Calculated properties

crystal & symmetry & system & method & remark & result \\
\hline
neptunia(110) slab & No. 225 & 9.4 Å thick layer & DFT-r2SCAN & - & largest local spin magnetic moment μ$_{spin}$ 2.693 μB \\
copper indium diselenide (103)/copper gallium telluride (103) stack, coincidence cell 2 & - & - & DFT-HSE06 & not checked against measurements & valence band offset ΔE$_v$ (positive if lower in the substrate) -0.48 eV; conduction band offset ΔE$_c$ (positive if lower in the substrate) -0.95 eV \\
hexagonal rubidium magnesium trifluoride & No. 194 & interstitial F (F$_{\mathrm{i}}$) & r2SCAN with HSE06 band edges & - & 0–0 transition energy for electron capture starting from charge state 0 5.99 eV; relaxation energy for electron capture in charge state 0 2.18 eV; ⟨ħω⟩ (e⁻ capture, initial q = 0) 55 meV; lower bound to the Huang-Rhys S factor for electron capture at a centre in charge state 0 39.9; photoluminescence peak energy for radiative recombination of a conduction-band electron with the defect in charge state 0 3.81 eV \\
La2Ni4GeAs3 & P-4m2 & - & DFT-r2SCAN & - & enthalpy of formation -0.9 eV per atom \\
AuSeO$_3$Cl & No. 2 & interstitial Au (Au$_{\mathrm{i}}$), Δμ from equilibrium with the host's decomposition products & r2SCAN+rVV10 with HSE06 band edges & further charges may be stable & defect formation energy at the valence band maximum (q = +1) -1.10 eV \\
Ga$_2$FeTa$_6$ & No. 189 & - & DFT-r2SCAN & - & T$_{Curie}$ 72 K; mean-field estimate of the ordering temperature 145 K; Weiss temperature θ$_W$ 145 K \\
LaFeSb2 & Pmma & - & DFT-r2SCAN & - & DOS at E$_F$ 0.40 per eV per atom \\
amorphous In$_{28.1}$Zn$_{6.4}$Si$_{5.6}$O$_{59.8}$ & - & - & r2SCAN with HSE06's shift & a learned potential made the glass & real part of the refractive index at 633 nm 2.017 \\
CoTeI & No. 12 & 2D sheet, layer number N = 1 & DFT-HSE06 & - & calculated bandgap 1.5 eV \\
Ca2MnSe3 & Cmcm & - & r2SCAN+rVV10 & - & energy separation to the next valence band of the same spin 0.00 eV \\
Ni$_2$RbS$_3$ & No. 166 & - & DFT-r2SCAN & - & nearest-neighbour Ni–S distance 2.19 Å; nearest-neighbour Rb–Ni distance 3.40 Å \\
Au$_2$O$_7$Se$_2$ & No. 32 & Cl on the O site (ClO), at (0, 0, 0.69), Wyckoff 2a & DFT-HSE06 & - & charge-state transition level (0/+) referenced to the VBM 1.97 eV; charge-state transition level (0/+) under the CBM 1.02 eV; charge-state transition level (-/0) referenced to the VBM 2.29 eV; charge-state transition level (-/0) under the CBM 0.70 eV \\
β-strontium carbodiimide & - & r2SCAN-optimized structure & G0W0@HSE06 & - & calculated bandgap 5.8 eV \\
RuCoLa$_2$ & No. 11 & - & DFT-r2SCAN & - & DOS at E$_F$ 0.67 per eV per atom \\
Zn$_3$CdTe$_4$ & No. 215 & - & DFT-r2SCAN & signs depend on the cell's orientation & SHG tensor component d$_{14}$ 57.0 pm/V \\
Ga$_6$Pt$_3$Y & No. 11 & - & DFT-r2SCAN & - & average partial charge on yttrium by Bader partitioning 1.74 e; average partial charge on platinum by Bader partitioning -1.40 e; average partial charge on gallium by Bader partitioning 0.41 e \\
IrCo$_2$Nb & No. 123 & - & DFT-r2SCAN & - & Nb 4d projected DOS at the Fermi level (states/eV per Nb atom) 0.17; Co 3d projected DOS at the Fermi level (states/eV per Co atom) 0.76; Ir 5d projected DOS at the Fermi level (states/eV per Ir atom) 0.36 \\
terbium disulfide & No. 14 & - & r2SCAN + spin-orbit coupling & The undoped crystal's own electrons and holes change the coefficient by 10 μV/K or more up to 10¹⁸ per cm³ at 600 K and up to 10¹⁹ at 900 K, and the second set's often at heavier doping and lower temperature too. Those values hang on the gap, and on giving electrons and holes the same relaxation time. r2SCAN usually makes a gap too narrow. In the DFT code and without spin-orbit coupling, HSE06 gives these bands a gap of 1.06 eV & undoped thermopower at 600 K with ∇T along the direction of best electrical conduction 286 μV/K; undoped thermopower at 900 K with ∇T along the direction of best electrical conduction 224 μV/K; intrinsic Seebeck coefficient along the second most conductive axis at 600 K 41 μV/K; intrinsic Seebeck coefficient along the second most conductive axis at 900 K 44 μV/K; intrinsic S at T = 600 K along the principal axis with the smallest σ -608 μV/K; intrinsic S at T = 900 K along the principal axis with the smallest σ -447 μV/K \\
HfTaB4 & P6/mmm & - & DFT-r2SCAN & - & magnetic moment 0.0 μB per atom \\
Bi$_2$Ti(100) slab & No. 70 & 7.2 Å thick layer & DFT-r2SCAN & - & avg. NN distance r$_{NN}$ 2.857 Å; film thickness (nucleus to nucleus) 6.298 Å; smallest interatomic separation 2.727 Å \\
Mg3Hg3Se4Te2 & P3m1 & at 2 GPa & DFT-HSE06 & - & calculated direct gap E$_g$,dir 0.425 eV \\
ZrTiS2Se2 & P3m1 & - & r2SCAN-L & doubtful: it includes the strain energy of another functional's geometry & enthalpy of formation -1.5 eV per atom \\
Pd$_5$TaMg$_4$ & No. 123 & - & DFT-r2SCAN & - & average interband contribution to Im(ε) in the 800–2500 nm range 39 \\
Pd$_3$CuAg$_3$O$_8$ & No. 12 & - & DFT-r2SCAN & - & saturation magnetization 0.10 T \\